## Na-doped SnS (10^20.11 cm⁻³) grown at 600 °C with an anion share of 1
VASP (PBEsol with hybrid band edges) results
log10 of the holes per cm³: 20.12
acceptor level: 0.00140 eV
log10 of the compensating charge per cm³: 15.47
log10 of the solubility per cm³: 20.41
supersaturation: -0.136 eV

## Nb-doped MoS$_2$ (10^19.8 cm⁻³) grown at 1100 °C with an anion share of 1
VASP (PBEsol with hybrid band edges) results
log10 of the holes per cm³: 18.65
log10 of the solubility per cm³: 20.48
supersaturation: -0.527 eV

## solid solution of 30 mol% WS$_2$ in MoS$_2$, Ta-doped at a level of 10^20.7 cm⁻³, grown under hydrogen (10^−4 bar, 800 °C, anion share 1) and thermally annealed at 675 °C
Our DFT code (r²SCAN) results
remark: hydrogen from H2 or its compound with the anion, whichever gives it the lower chemical potential
log10 of the holes per cm³: 20.70
supersaturation: 0.197 eV

## beryllium-doped BAs (10^18 cm⁻³) codoped with oxygen (10^16 cm⁻³) and grown at T = 900 °C with anion share 1
VASP (PBEsol) results
log10 of the holes per cm³: 17.86
supersaturation: 2.34 eV

## InSe, doped with 10^18.22 cm⁻³ P, grown at 650 °C with anion share 1 and 10^0 bar of hydrogen
VASP (PBEsol with hybrid band edges) results
log10 of the holes per cm³: 1.428

## arsenic-doped ZnTe (10^20.6 cm⁻³) codoped with indium (10^20.5 cm⁻³) and grown at T = 1000 °C with anion share 0.25
VASP (PBEsol) results
log10 of the holes per cm³: 19.91
log10 of the solubility per cm³: 20.78
supersaturation: -0.185 eV

## Cu-doped ZnTe (10^20.5 cm⁻³) grown at 320 °C with an anion share of 1
Our DFT code (r²SCAN) results
log10 of the holes per cm³: 20.47
log10 of the compensating charge per cm³: 15.8
log10 of the solubility per cm³: 19.76
supersaturation: 0.255 eV

## Sb-doped ZnTe (10^19 cm⁻³) grown at 1000 °C with an anion share of 0.1
VASP (PBEsol) results
log10 of the holes per cm³: 18.77
log10 of the compensating charge per cm³: 14.91
log10 of the solubility per cm³: 20.02
supersaturation: -0.539 eV

## zinc-doped GaSb with a dopant concentration of 10^20.6 cm⁻³, annealed at 400 °C after growth at 700 °C, an anion share of 0.38 and a hydrogen partial pressure of 10^−1 bar
VASP (PBEsol) results
log10 of the holes per cm³: 20.60

## Zn-doped (10^19.7 cm⁻³) GaSb alloyed with 20% GaAs and grown at 700 °C with an anion share of 0.42
HSE (33% exact exchange) defect energies in mass action results
log10 of the holes per cm³: 19.70
supersaturation: -0.343 eV

## CuI, doped with 10^16 cm⁻³ Li, grown at 350 °C with anion share 0.69
VASP (PBEsol with hybrid band edges) results
log10 of the holes per cm³: 19.05
acceptor level: 0.150 eV
log10 of the compensating charge per cm³: 18.18
supersaturation: -0.672 eV

## Cd-doped GaSe (10^17 cm⁻³) grown at 700 °C with an anion share of 1
VASP (PBEsol) results
log10 of the holes per cm³: 16.93
log10 of the compensating charge per cm³: 15.61
supersaturation: -0.157 eV

## Mg-doped GaP (10^18.5 cm⁻³) grown at 800 °C with an anion share of 0.5
Our DFT code (r²SCAN) results
log10 of the holes per cm³: 18.41
acceptor level: 0.0392 eV
log10 of the compensating charge per cm³: 12.62
supersaturation: -0.0335 eV

## B-doped Si (10^20.3 cm⁻³) grown at 750 °C
VASP (PBEsol with hybrid band edges) results
log10 of the holes per cm³: 20.30
log10 of the compensating charge per cm³: 13.47
log10 of the solubility per cm³: 18.93
supersaturation: 0.582 eV

## Si-doped GaSb (10^16.5 cm⁻³) grown at 700 °C with an anion share of 0.5
VASP (PBEsol with hybrid band edges) results
log10 of the holes per cm³: 18.51
log10 of the solubility per cm³: 19.77
supersaturation: -0.835 eV

## WS2, doped with 10^20.5 cm⁻³ Nb, grown at 1100 °C with anion share 0.5 and 10^0 bar of hydrogen, annealed at 800 °C
VASP (PBEsol with hybrid band edges) results
remark: hydrogen from H2 or its compound with the anion, whichever gives it the lower chemical potential
log10 of the holes per cm³: 20.50
acceptor level: 0.186 eV
log10 of the solubility per cm³: 20.40
supersaturation: 0.131 eV